Simulation summary

Crystal; Symmetry; Theory; Remark; Result
SrAl2Te4; I422; HSE06+D3; -; total spin moment 0.00 μB/formula unit
La₂CdSb₄; P4̄m2; r²SCAN+rVV10; -; total magnetic moment 0.00 μB per formula unit
RuPbGeTaO₆; F4̄3m; LAK; another spin order may be lower; net moment per formula unit 1.00 μB
Na₄AgCu₃F₁₂; Im3̄; r²SCAN+U; -; total magnetic moment 2.0 μB per formula unit
BaAg₂MnTe₄; I222; MS1; another spin order may be lower; magnetic moment per formula unit 3.53 μB
Mn₂AlO₆; P3̄1m; DFT-r2SCAN; -; total magnetic moment 5.00 μB per formula unit
ZnNi₅; Cmmm; DFT-HSE06; -; magnetic moment 3.47 μB/formula unit
CoNiSi; F4̄3m; DFT (LDA); another spin order may be lower; magnetic moment 1.06 μB per formula unit
chromium(III) iodide; P3₁12; PBE+D3(BJ); another spin order may be lower; total spin moment 3.0 μB per formula unit
VTe2; Pa-3; r²SCAN+rVV10; -; total magnetic moment per formula unit 3.0 μB
CrCoGe; P6₃/mmc; DFT-r2SCAN; -; net moment 0.00 μB/formula unit
rubidium pentafluoroaluminate; P4/mmm; DFT-HSE06; -; total magnetic moment 0.00 μB per formula unit
Fe3C; Pnma; DFT-PBEsol; -; magnetic moment 5.21 μB per formula unit
CrIr₅; C2/m; DFT-r2SCAN; -; net moment 0.00 μB/formula unit
Fe₂TiSi; Fm3̄m; DFT-r2SCAN; -; magnetic moment per formula unit 0.00 μB
MgCd₂ZnTe₄; I4̄; r²SCAN+rVV10; -; total magnetic moment per formula unit 0.00 μB
Ca₃Sb₄O₁₂F₂; R3̄m; DFT-r2SCAN; -; total magnetic moment 0.00 μB per formula unit
Sr2VWO6; I4/m; DFT-r2SCAN; -; magnetic moment 0.00 μB per formula unit
Ga4AlSb5; Imm2; r²SCAN+rVV10; -; magnetic moment per formula unit 0.00 μB
RuCu₂Be₃; P4/mmm; DFT-r2SCAN; -; magnetic moment per formula unit 0.00 μB
NbVF6; I4/m; DFT-PBE; -; total magnetic moment per formula unit 0.00 μB
KCuZrF₇; Cmcm; DFT-r2SCAN; -; magnetic moment per formula unit 0.00 μB
lanthanum hafnium oxide pyrochlore; -; DFT-r2SCAN; -; net moment per formula unit 0.00 μB
InGa₂AlO₆; C2/c; DFT-r2SCAN; -; magnetic moment per formula unit 0.00 μB